Computed values

Q: What does HSE give for MgY2Ag (P4/mmm, #123)?
A: The formation energy is -0.24 eV per atom.

Q: What does r²SCAN+rVV10 give for α-zirconium nitride iodide?
A: The hole mass (along a) is 0.19 m_e, the hole mass (along c) is 1.4 m_e and the hole mass (along b) is 1.7 m_e.

Task: estimate the r²SCAN+rVV10 with HSE06 band edges result for the M′-fergusonite-type YTaO4(010)–Nb(110) interface.
Answer: electron barrier 1.09 eV

Q: What does r²SCAN give for AuHf3N2 (P6_3/mmc, #194)?
A: The colour CIELAB (L*) is 80, the colour CIELAB (a*) is 0.00, the colour CIELAB (b*) is 8 and the colour CIELAB (C*) is 8.

Task: estimate the r²SCAN+rVV10 result for InVTe3 (C2/m, #12).
Answer: volume 30.3 Å³ per atom

Task: estimate the r²SCAN+rVV10 with HSE06 band edges result for the tetragonal Cu2ZnGeS4(001)/trigonal SrMg2As2(0001) heterointerface.
Answer: valence offset (film less substrate) -0.640 eV and conduction offset (film less substrate) -0.836 eV

Q: What does r²SCAN give for the ScHf7Au8In8(3 3 1) surface (F-43m, #216)?
A: The surface energy is 1.69 J/m².

Task: estimate the r²SCAN result for SC16 gallium(III) arsenide.
Answer: highest mode slope 2.9 cm-1/GPa, highest mode Gruneisen parameter 0.78, least Gruneisen parameter of modes from 50 cm-1 -0.3 and bulk modulus 68 GPa
Measurements on GaAs (F-43m) find a bulk modulus of 74.66 GPa (298 K, isothermal).

Task: estimate the r²SCAN+rVV10 result for a neutral Te vacancy (VTe) in AgCd2GaTe4 (I-42m, #121) (Te-rich chemical potentials).
Answer: unrelaxed formation energy 3.65 eV and change of net moment 0.0 μB

Task: estimate the r²SCAN+rVV10 with HSE06 band edges result for a native Se interstitial (Se_i) in ordered Mg0.5Zn0.5Se (R3m, #160).
Answer: unpaired electrons (charge +2) 0.00, unpaired electrons (charge +1) 1 and unpaired electrons (charge 0) 0.00

Q: What does HSE06 + SOC give for the junction between InSb0.6875As0.3125 and Al0.5625In0.4375Sb (substrate: AlSb(110))?
A: The electron barrier from the first layer into the second is 0.819 eV and the theoretical second layer's gap is 1.020 eV.

Q: What does r²SCAN+rVV10 give for C10H6N2O2 (P-1, #2)?
A: The distance to the next valence band is 0.23 eV.

Q: What does r²SCAN give for Zr5GeSb2 (I4/mcm, #140)?
A: The unscreened plasma energy of free electrons is 2.86 eV, the least unscreened plasma energy over polarisations is 2.23 eV, the lowest plasmon is 17.45 eV, the sunlight absorbed by an opaque piece is 47 %, the daylight through a 10 nm film is 32 % and the width of hyperbolic range is 0.00 eV.

Q: What does r²SCAN give for Cs4CdZnSn2 (C2/m)?
A: The electron mass (along b) is 0.49 m_e, the electron mass (at 17° from the normal to the bc plane) is 0.64 m_e and the electron mass (at 17° from c) is 0.96 m_e.

Q: What does r²SCAN give for Ta6RhAu (Pm-3, #200)?
A: The lowest plasma frequency of any direction is 3.18 eV, the highest plasma frequency of any direction is 3.18 eV, the plasma frequency along a is 3.18 eV, the plasma frequency along b is 3.18 eV, the plasma frequency along c is 3.18 eV and the root-mean-square Fermi velocity is 3.01 10⁵ m/s.

Q: What does r²SCAN+rVV10 shifted to the HSE06 gap give for CsNdS4 (P4/nbm, #125) (remark: 4f levels left out)?
A: The theoretical onset above band gap is 1.06 eV, the onset of direct absorption at 10 per μm is 3.66 eV, the direct absorption at 589 nm is 0.00 per μm and the efficiency of an ideal solar cell 0.5 μm thick by direct absorption is 3.2 %.

Task: estimate the r²SCAN+U result for Co2HTeO6 (P1).
Answer: distance to the next valence band of its spin 0.03 eV

Task: estimate the r²SCAN with HSE06 band edges result for the Zr2Ag/InGaAs2(001) interface (remark: this method failed its lab check).
Answer: electron barrier -0.24 eV and hole barrier 0.75 eV

Task: estimate the HSE result for YScPdCu (F-43m, #216) (remark: without LO-TO splitting).
Answer: highest zone-center phonon 206 cm⁻¹

Task: estimate the GGA-PBEsol result for CdCr2VO6 (R3) (+3% uniaxial strain along [11-20]).
Answer: density of states within about 0.2 eV of the Fermi level 0.478 states/eV per atom, spin polarisation near the Fermi level 99.99 %, largest spin moment on one atom 2.492 μB, energy relative to the unstrained cell 5.687 meV/atom and uniaxial stress, positive in tension 6.059 GPa

Task: estimate the rev-vdW-DF2 result for Nb5RuSiGe (Pmm2) (1 + 1 superlattice).
Answer: theoretical band gap 0.00 eV

Task: estimate the r²SCAN result for MgRh5Al4 (P4/mmm, #123).
Answer: interband ε2 (3 eV) 12 and interband ε2 (5 eV) 4.7

Q: What does r²SCAN give for the 155Gd Mössbauer parameters of Gd3O4Cl (Cmcm, #63)?
A: The mean isomer shift against a source in SmPd3 is 0.50 mm/s.

Q: What does r²SCAN give for CaLaY2 (P4mm, #99)?
A: The nearest neighbours (Y–Y) is 3.53 Å, the nearest neighbours (La–Y) is 3.64 Å and the nearest neighbours (Ca–Ca) is 3.75 Å.

Task: estimate the rev-vdW-DF2 result for Hf3SnSe7Te (P3m1, #156) ((0001) plane strained biaxially by +2.4%) (remark: doubtful: the average over energy may be far from the value at the Fermi level itself, and can even change the other way).
Answer: density of states within about 0.4 eV of the Fermi level 0.193 states/eV per atom

Q: What does r²SCAN give for Cs3AuF6 (P4/mnc)?
A: The distance to the next valence band is 0.00 eV.

Task: estimate the SevenNet-0 (machine-learned potential) result for ordered In0.6Al0.4P0.4Sb0.6 (R3m, #160) ((0001) plane strained biaxially by +3%).
Answer: lowest optical phonon at the zone centre (negative if imaginary) 28.98 cm⁻¹

Q: What does r²SCAN give for MgCr2Al10 (Cmcm, #63)?
A: The states at the Fermi level per eV per atom of its element (Cr 3d) is 0.82 and the states at the Fermi level per eV per atom of its element (Al 3p) is 0.24.

Task: estimate the r²SCAN result for MnZrO3 (R-3, #148).
Answer: volume 12.2 Å³ per atom

Task: estimate the r²SCAN+rVV10 result for Ba3In4Bi4 (Immm, #71).
Answer: volume 35.1 Å³ per atom

Task: estimate the r²SCAN result for Tm2CoGe2 (C2/m, #12).
Answer: net moment without 4f moments 0.00 μB per formula unit

Task: estimate the GGA-PBEsol result for a neutral O vacancy (VO) in RaCoO6At (P312, #149) (27-atom cell, μi = μi(pure element)) (remark: doubtful: the cell isn't fully relaxed).
Answer: formation energy 1.28 eV